Calculated properties

- Sc8As4S3 (No. 12): r2SCAN intraband plasma energy at the r2SCAN level 2.95 eV, ρ(300 K) for 8 nm × 8 nm wire from r2SCAN 66.6 μΩ cm, phonon-limited electrical resistivity at 77 K from the Ziman formula 4.98 μΩ cm, Drude momentum relaxation time at T = 300 K calculated with r²SCAN 12.5 fs, r2SCAN relative temperature coefficient of the electron-phonon resistivity, d(ln ρ)/dT, at 300 K 0.384 % per K, resistivity anisotropy ρ_max/ρ_min (r2SCAN) 1.10
- RbPH (No. 1): HSE06 calculated Eg 2.65 eV
- WSe2 monolayer supported on In (101): r²SCAN+rVV10 work of separation without relaxation 0.396 J m-2, interfacial separation d_int 3.363 Å, contact work function 3.916 eV, vacuum level shift on adding the 2D layer 0.066 eV
- ZrCo5 (No. 216): PBEsol length of lattice vector a 6.619 Å, ρ 8.840 g/cc, mean distance to the closest neighbouring atom 2.462 Å, minimum first-shell distance around Zr 2.746 Å, longest Zr bond length in the first coordination shell 2.866 Å
- NiPdZn2 (No. 225): r2SCAN intraband plasma frequency 6.58 eV, r.m.s. Fermi speed 6.35 ×10⁵ m/s, ρ0λ product 8.06 ×10⁻¹⁶ Ω m²
- Cs3YU2Te6 (C2/m): r²SCAN+rVV10 effective hole mass parallel to a 5.1 m_0, hole eff. mass (b direction) 5.2 m_0
- Zn2OS (No. 122): HISS bulk modulus K 113 GPa
- La2Cd4Zn2GaSn (No. 21): HSE06 (remark: without LO-TO splitting) highest phonon wavenumber at q = 0 (without LO–TO splitting) 193 cm⁻¹